Calculated properties

HSE06 predicts that Bi<sub>4</sub>O<sub>11</sub>V<sub>2</sub> in P1, triclinic has a computed minimum direct band gap of 4.14 eV, a computed energy gap including spin-orbit interaction of 3.61 eV and a computed smallest direct gap including spin–orbit coupling (SOC) of 3.73 eV.
r2SCAN predicts that Ga<sub>9</sub>Ir<sub>4</sub>Ti<sub>11</sub> in Cmmm, orthorhombic has an electronic density of states at the Fermi level N(E<sub>F</sub>) of 0.37 per eV per atom.
PET-OMAD-S+D3(BJ) (machine-learned potential) predicts that As<sub>2</sub>TeZn in R3m, rhombohedral has a bulk modulus B of 59 GPa.
r2SCAN gives Ti4GaAlO2 in P-6m2 a 400–700 nm absorption cross section per volume of a sphere in water in the small-particle limit of 16 μm²/μm³ and a 700–1350 nm absorption cross section per volume of a sphere in water in the small-particle limit of 3.9 μm²/μm³.
r2SCAN predicts that AlLaO<sub>8</sub>V<sub>2</sub> in P-3m1, trigonal has an energy separation between the two highest valence bands of 0.34 eV.
r2SCAN + SOC predicts that Cl<sub>4</sub>Fr<sub>2</sub>Yb in I4/mmm, tetragonal has a bandgap (r2SCAN, SOC included) of 0.00 eV.
r2SCAN gives MgNd<sub>2</sub>O<sub>6</sub>Sn in P2<sub>1</sub>/c, monoclinic a highest polar LO phonon frequency of 655 1/cm.
r2SCAN predicts that Sc4Zn2Al5 in P2/m has a bare intraband plasma frequency ħω_p of 3.79 eV, a minimum unscreened plasma energy over polarizations of 3.33 eV, a ħω of the lowest plasmon of 14.54 eV, a −ε<sub>1</sub>/ε<sub>2</sub> at 633 nm of 0.08, a percentage of solar radiation absorbed by an opaque slab of 40 % and a visible light transmission (VLT) through a 10 nm film of 27 %.
MN15-L predicts that Mo2Au in Fmmm has a density of states N(E) averaged over approximately E<sub>F</sub> ± 0.4 eV of 0.729 states/eV per atom.
HSE06 predicts that P<sub>2</sub>S<sub>6</sub>Sr<sub>2</sub> in P2<sub>1</sub>/c, monoclinic has an electronic part of the relative permittivity (ε<sub>el</sub>) of 4.39, a refr. index of 2.10, a birefringence of 0.037, an optical reflectivity at photon energies below E<sub>g</sub> of 0.125 and a clamped-ion polarisability of 30.7 Å³ per formula unit.
PET-MAD-S 1.6+D3(BJ) (machine-learned potential) gives Ba<sub>2</sub>O<sub>6</sub>SeZn in Fm-3m, cubic (under biaxial strain of +2.4% in the (001) plane, other dimensions fixed) a wavenumber of the lowest-lying optical phonon at the Brillouin zone centre (negative if imaginary) of 62.39 1/cm.
r2SCAN + SOC gives free holes in RhSiTe in P2<sub>1</sub>/c, monoclinic (remark: The undoped crystal's own electrons and holes change the coefficient by 10 μV/K or more up to 10¹⁸ per cm³ at 600 K and up to 10¹⁹ at 900 K, and the second set's often at heavier doping and lower temperature too. Those values hang on the gap, and on giving electrons and holes the same relaxation time. r2SCAN usually makes a gap too narrow. HSE06 gives these bands a gap of 0.95 eV) a peak thermoelectric power factor per relaxation time at 300 K for a thermopower magnitude of 100 μV/K or more of 24 ×10¹⁰ W/(m K² s).
r2SCAN gives Pd<sub>5</sub>Ti<sub>2</sub> in C2/c, monoclinic a reflectivity at 450 nm of 55 %, a reflectivity at 550 nm of 54 %, a reflectivity at 633 nm of 56 % and a reflectivity at 650 nm of 56 %.
r2SCAN gives B<sub>4</sub>Nb<sub>2</sub>Ta in Immm, orthorhombic an unsigned quadrupole coupling constant (QCC) of Nb of 17.4 MHz and a highest zero-field quadrupole resonance frequency of the Nb nuclei of 2.87 MHz.
SevenNet-0 (machine-learned potential) predicts that Mg<sub>2</sub>O<sub>6</sub>WY in R3, rhombohedral (remark: without LO-TO splitting) has an ω<sub>max</sub>(Γ) of 712 1/cm.
r2SCAN gives SrLaCuGaO5 in Cm a ΔE<sub>hull</sub> of 10 meV per atom, a cohesive energy of 5.47 eV atom⁻¹ and a density of 5.99 g/cm³.
r2SCAN + SOC gives Rb2LiAsS4 in Fddd, no. 70 a spin splitting ΔE<sub>VB</sub> of 0.00 meV, a k-linear spin-splitting coefficient of the valence band of 0.00 eV Å, an energy separation of the spin-split conduction bands of 0.00 meV and a spin-splitting parameter α of the conduction band of 0.00 eV Å.
HSE06 gives CoO<sub>6</sub>Y<sub>3</sub> in Cmc2<sub>1</sub>, orthorhombic (temperature: 300) a 4ph share of the total scattering rate of heat-carrying phonons at 300 K (HSE06 phonon BTE) of 5.0 % and a mean free path above which phonons carry half of the heat at 300 K (Boltzmann transport, HSE06) of 35.5 nm.
r2SCAN predicts that FGdO<sub>3</sub>Te in P2<sub>1</sub>/m, monoclinic has a fully spin-polarised energy range at the top of the valence band of 0.03 eV and an energy separation between the spin-up and spin-down conduction band minima of 0.02 eV.
r2SCAN+rVV10 predicts that CrSbS3 in P21/m has a mean atoms-in-molecules (AIM) charge on Cr of 1.38 e, a mean atoms-in-molecules (AIM) charge on Sb of 1.26 e and a mean atoms-in-molecules (AIM) charge on S of -0.88 e.
r2SCAN gives a (001) slab of ordered Ga<sub>0.75</sub>Al<sub>0.25</sub>N in Pm, monoclinic (top layer GaN, then GaN and AlN, from the bulk band edges) an E<sub>vac</sub> − E<sub>CBM</sub> of 3.27 eV.
HSE06 + SOC predicts that BiSb<sub>3</sub>Te<sub>6</sub> in R3m, rhombohedral has an undoped a-axis Seebeck coefficient at 300 K of 103 μV K⁻¹ and an undoped a-axis Seebeck coefficient at 600 K of 49 μV K⁻¹.
r2SCAN+rVV10 predicts that amorphous Si79Al11Zn10 oxide (remark: a learned potential made the glass; the cells have voids) has a harmonic specific heat at 100 K of 0.262 J/(g K), a harmonic specific heat at 150 K of 0.404 J/(g K), a harmonic specific heat at 200 K of 0.523 J/(g K), a harmonic specific heat at 250 K of 0.623 J/(g K), a harmonic specific heat at 300 K of 0.707 J/(g K) and a harmonic specific heat at 400 K of 0.834 J/(g K).
r2SCAN gives Li<sub>2</sub>O<sub>7</sub>Ta<sub>2</sub>Yb in I4/mmm, tetragonal a nearest-neighbour Ta–O distance of 1.89 angstrom, a nearest-neighbour Li–O distance of 2.06 angstrom and a nearest-neighbour Yb–O distance of 2.67 angstrom.
PBEsol gives Au<sub>2</sub>GaInSeTe<sub>3</sub> in P1, triclinic (at 6 GPa) a wavenumber of the lowest-lying optical phonon at the Brillouin zone centre (negative if imaginary) of 25.80 1/cm.
r2SCAN gives AgF<sub>6</sub>O<sub>2</sub>Re<sub>2</sub> in C2/m, monoclinic a computed energy gap including spin-orbit interaction of 0.00 eV.
PBEsol gives ordered Si<sub>0.125</sub>Ge<sub>0.875</sub> in P-4m2, tetragonal a wavenumber of the lowest-lying optical phonon at the Brillouin zone centre (negative if imaginary) of 66.69 1/cm.
r2SCAN+rVV10 shifted to the HSE06 gap gives C14H8N6Ni2 in C2/c a refractive index n (λ → ∞) of 1.89, an electronic part of the relative permittivity (ε<sub>el</sub>) of 3.56, a refractive index at a wavelength of 589 nm of 1.95, a birefringence in the long-wavelength limit of 0.378, a Δn(589 nm) of 0.427 and an Abbe coefficient of 20.
r2SCAN shifted to the HSE06 gap predicts that Cs2Ga2Sb2O7 in P-3m1 has a direct absorption onset at α = 1 μm⁻¹ of 4.76 eV, a computed offset of the absorption onset above the band gap of 0.10 eV, a direct absorption onset at α = 10 μm⁻¹ of 4.84 eV, an α<sub>direct</sub> at λ = 589 nm of 0.00 per μm and a photovoltaic efficiency limit of a 0.5 μm film from direct optical transitions of 0.0 %.
r2SCAN gives Ag<sub>4</sub>La<sub>5</sub>Ru in P4/mmm, tetragonal a bulk modulus B of 57 GPa.
r2SCAN predicts that Ca<sub>2</sub>Ge<sub>3</sub>Pd in P6/mmm, hexagonal has a Drude plasma frequency of 3.30 eV, an RMS Fermi velocity of 6.55 ×10⁵ m/s, a ρλ of 31.1 ×10⁻¹⁶ Ω m², an ω<sub>p</sub>,min of 2.89 eV, a highest plasma frequency ω<sub>p</sub> in any direction of 4.01 eV and a figure of merit ρλ along the optimal transport axis of 19.6 ×10⁻¹⁶ Ω m².
r2SCAN+rVV10 predicts that C<sub>8</sub>H<sub>16</sub>Cl<sub>2</sub>N<sub>2</sub>OPtS in P-1, triclinic has a zz component of the O electric-field-gradient tensor in its principal axis system of 15.1 ×10²¹ V/m², an oxygen electric field gradient (EFG) asymmetry parameter of 0.04, an unsigned quadrupole coupling constant (QCC) of O of 9.34 MHz, a highest zero-field quadrupole resonance frequency of the O nuclei of 2.80 MHz, a zz component of the S electric-field-gradient tensor in its principal axis system of -7.94 ×10²¹ V/m² and a sulfur electric field gradient (EFG) asymmetry parameter of 0.60.